Simulation summary

Calculations on the cesium potassium cadmium fluoride CsK₂CdF₅ (Immm) with SOGGA yield a unit cell volume (18 atoms) of 348.0 Å³.
With PET-MAD-S 1.6 (machine-learned potential), we obtain for Se (C2/m) a unit cell volume (6 atoms) of 139.9 Å³.
With DFT (r2SCAN), we obtain for Ag1 B1 O4 Si1 (I4̄) a unit cell volume of 156.9 Å³ and a number of formula units Z of 2.
Calculations on BiNbO4 (C2/c) with DFT (PBEsol) yield a unit cell volume (Z = 4) of 311.8 Å³.
With rev-vdW-DF2, we obtain for F2 Pt1 S1 Se5 (P1) a unit cell volume of 195.8 Å³, a number of formula units Z of 1 and a volume per atom of 21.76 Å³.
Calculations on PmRu2CP (Cmcm) with DFT (r2SCAN) yield a unit cell volume of 300.2 Å³ and a number of formula units Z of 4.
With DFT (r2SCAN), we obtain for the lanthanum tin selenide La₄SnSe₃ (I4/mmm) a unit cell volume (Z = 2) of 486.9 Å³.
With r2SCAN+rVV10, we obtain for Ag2 Cd1 Si1 Te4 (I4̄) a unit cell volume (Z = 2) of 496.3 Å³.
With DFT (PBEsol), we obtain for C2 Sn2 Ta3 Ti1 (P3m1) a unit cell volume of 121.4 Å³ and a number of formula units Z of 1.
Calculations on the yttrium scandium oxide Y₃ScO (Pm3̄m) with DFT (r2SCAN) yield a unit cell volume (5 atoms) of 117.4 Å³ and a volume per atom of 23.48 Å³.
Calculations on Ca12ThTi11(BO3)24 (P-1) with DFT (r2SCAN) yield a unit cell volume (120 atoms) of 1273 Å³.
Calculations on C1 N4 Ta4 (I4/m) with DFT (r2SCAN) yield a unit cell volume of 207.0 Å³, a number of atoms in the cell of 18 and a volume per atom of 11.50 Å³.